We ran r2SCAN+rVV10 on TlAgGa2Cl8 (space group R-3) and found that its mean Bader basin volume (Tl) is 32.0 Å³, its mean Bader basin volume (Ag) is 19.4 Å³, its mean Bader basin volume (Ga) is 10.9 Å³ and its mean Bader basin volume (Cl) is 29.1 Å³.
We ran r2SCAN meta-GGA on tetragonal CrRuZn (space group I4mm) and found that its plasma frequency is 2.41 eV, its rms Fermi velocity is 3.02 ×10⁵ m/s, its resistivity times mean free path is 28.2 ×10⁻¹⁶ Ω m², its lowest plasma frequency is 0.76 eV, its highest plasma frequency is 2.90 eV and its resistivity times mean free path along best axis is 19.8 ×10⁻¹⁶ Ω m².
When orthorhombic CsErZnTe₃ (space group Cmcm) is calculated with DFT (PBEsol), the energy of formation is -1.07 eV/atom.
When a Zr-for-vanadium substitution (Zr_V) in tetragonal scheelite BiVO₄ (1 in 4) is calculated with r2SCAN meta-GGA, the lattice constant c is 11.40 Å, the mean distance from the doped site to its 4 nearest neighbours is 2.016 Å and the change in volume per atom is 1.717 %.
We ran r2SCAN+rVV10 on Al(111) on LaB6(111) (calcium hexaboride structure) and found that its work of separation is 1.38 J/m², its work of adhesion (at most twice the metal's surface energy) is 1.38 J/m², its contact angle is 70 degrees and its spacing is 1.88 Å.
When Ba2SiSe3S2 (space group Cm) is calculated with MACE-MPA-0 (machine-learned potential), the volume is 30.3 Å³/atom.
When monoclinic Tl₂Mn₂SnS₆ (space group C2/m) is calculated with r2SCAN meta-GGA, the site moments (Mn) is 3.81 μB and the site moments (Sn) is 0.04 μB.
We ran r2SCAN meta-GGA on monoclinic Y₆GeSe₂S₃ (space group C2/m) and found that its band centre from the Fermi level (filled shells, Se 4p) is -4.92 eV, its electrons per atom (filled shells, S 3p) is 4.7 and its band centre from the Fermi level (filled shells, S 3p) is -5.48 eV.
We ran r2SCAN meta-GGA on a (111)-oriented tetragonal ThSbSe surface (space group P4/nmm) and found that its surface energy is 0.59 J/m2.
We ran r2SCAN+rVV10 on tetragonal Cs₂Li₂TiS₄ (space group P4₂/mcm) and found that its bulk modulus is 24 GPa.
When trigonal Hf₄Au₂CN (space group P3̄m1) is calculated with r2SCAN meta-GGA, the shear modulus is 73.5 GPa, the Young's modulus is 194 GPa, the Poisson ratio is 0.32, the density is 14.6 g/cm³, the hydrostatic bulk modulus is 179 GPa and the universal anisotropy index is 0.34.
We ran r2SCAN meta-GGA on FrInPb (space group P4/nmm) and found that its electrons per atom (filled shells, Pb 6p) is 2.9 and its band centre from the Fermi level (filled shells, Pb 6p) is -1.83 eV.
When rhombohedral InHfSe₂ (space group R3m) is calculated with r2SCAN+rVV10, the absorption of a small sphere in water (400 to 700 nm) is 14 μm²/μm³ and the absorption of a small sphere in water (700 to 1350 nm) is 13 μm²/μm³.
When CaNb4O11 (space group P6322) is calculated with r2SCAN meta-GGA, the energy above hull is 2 meV/atom, the cohesive energy is 6.71 eV/atom and the density is 4.72 g/cm³.
When Lu2Al2GaN5 (space group R-3m) is calculated with HSE06 hybrid DFT, the lowest optical phonon at the zone centre (negative if imaginary) is 62.19 cm⁻¹.
We ran r2SCAN+rVV10 on KHoIn2I6 (space group R3) and found that its nearest neighbours (Ho–I) is 2.99 Å, its nearest neighbours (K–I) is 3.38 Å and its nearest neighbours (In–I) is 3.43 Å.
We ran r2SCAN meta-GGA on BaGe7P12 (space group R-3) and found that its volume is 21.9 Å³/atom.
When rhombohedral LaNiAl₄Ge₂ (space group R3̄m) (-2% biaxial strain in the (0001) plane) is calculated with DFT (PBEsol), the lowest optical phonon at the zone centre (negative if imaginary) is 88.49 cm⁻¹.
We ran r2SCAN meta-GGA on orthorhombic Ag₂CdGeO₄ (space group Pmn2₁) and found that its theoretical band gap is 0.35 eV.
We ran r2SCAN meta-GGA on GaBi (space group Pm-3m) and found that its density of states within about 0.2 eV of the Fermi level is 0.526 states/eV per atom and its mean Fermi velocity is 12.43 10⁵ m/s.
When orthorhombic Sr₂SnSeS₃ (space group Ama2) is calculated with r2SCAN+rVV10 and r2SCAN (remark: signs depend on the cell's orientation), the piezoelectric stress coefficient (e15) is -0.50 C/m², the piezoelectric stress coefficient (e24) is 0.31 C/m², the piezoelectric stress coefficient (e31) is -0.31 C/m², the piezoelectric stress coefficient (e32) is 0.10 C/m² and the piezoelectric stress coefficient (e33) is 0.20 C/m².
When rhombohedral KLaTl₂I₆ (space group R3) is calculated with G0W0+BSE (remark: doubtful), the binding energy of the lowest direct exciton is 0.926 eV, the energy of the lowest bright exciton is 4.284 eV and the refractive index at 589 nm with excitons is 2.033.
We ran r2SCAN+rVV10 on P63mc ZnO(11-20) on Pnma BeAl2O4(101) and found that its work of separation is 1.66 J/m², its shortest distance across is 1.52 Å and its interface dipole is 0.69 eV.
When cubic Sr₂TiSnO₆ (space group Fm3̄m) is calculated with HSE06 hybrid DFT, the theoretical least direct gap is 4.85 eV, the theoretical band gap with spin-orbit coupling is 4.83 eV and the theoretical least direct gap with spin-orbit coupling is 4.83 eV.